Calculations on orthorhombic Ti<sub>2</sub>ReB<sub>3</sub> [Cmcm] with DFT (r2SCAN) yield a total spin moment of 0.00 μB per formula unit.
Calculations on hexagonal dirubidium hexafluoromanganate with r2SCAN+U (remark: the magnetic order is undecided) yield a total spin moment of 3.00 μB per formula unit.
Calculations on tetragonal K<sub>5</sub>InTe<sub>4</sub> [I-4] with r2SCAN+rVV10 yield a total spin moment of 0.00 μB per formula unit.
With DFT (r2SCAN), we obtain for orthorhombic CaGeAs [Cmcm] a total spin moment of 0.00 μB per formula unit.
With DFT-LDA, we obtain for TiIrCoSi [F-43m] (remark: not the ground state) a total spin moment of 1.88 μB per formula unit.
Calculations on TiSn2 [Fddd] with DFT (r2SCAN) yield a total spin moment of 0.00 μB per formula unit.
With DFT (r2SCAN), we obtain for Ta3Mn2Fe [P4/mmm] a total spin moment of 0.83 μB per formula unit.
With PBE+U, we obtain for orthorhombic Lu<sub>2</sub>Ni<sub>2</sub>O<sub>5</sub> [Pbam] a total spin moment of 0.00 μB per formula unit.
With DFT (r2SCAN), we obtain for monoclinic Er<sub>2</sub>Al<sub>3</sub>N<sub>5</sub> [P2/m] (remark: 4f moments left out) a total spin moment of 0.00 μB per formula unit.
Calculations on hexagonal NaCu<sub>4</sub>Se<sub>4</sub> [P6<sub>3</sub>/mmc] with DFT (r2SCAN) yield a total spin moment of 0.00 μB per formula unit.
Calculations on tetragonal Ca<sub>2</sub>Mg<sub>2</sub>ThGe<sub>3</sub>O<sub>12</sub> [I4<sub>1</sub>/acd] with DFT (r2SCAN) yield a total spin moment of 0.00 μB per formula unit.
With vdW-DF2, we obtain for cubic CeRu₄P₁₂ [Im3̄, cubic] a total spin moment of 0.00 μB per formula unit.
With DFT (r2SCAN), we obtain for copper oxoselenite-II a total spin moment of 0.00 μB per formula unit.
With DFT (r2SCAN), we obtain for Ni3CdGaGe [P-6m2] a total spin moment of 0.00 μB per formula unit.
Calculations on tetragonal SrRh<sub>2</sub>As<sub>2</sub> [I4/mmm] with DFT (r2SCAN) yield a total spin moment of 0.00 μB per formula unit.
Calculations on hexagonal Ca<sub>2</sub>CrAl<sub>3</sub> [P6<sub>3</sub>/mmc] with DFT (r2SCAN) yield a total spin moment of 0.00 μB per formula unit.